First-principles data

r²SCAN gives NiSn (space group P63/mmc) a volume of the conventional unit cell (4 atoms) of 68.00 Å³. PET-OMAD-S (machine-learned potential) predicts that TaW2 (space group Cmcm) has a volume of the conventional unit cell (Z = 4) of 195.3 Å³ and a volume per atom of 16.27 Å³.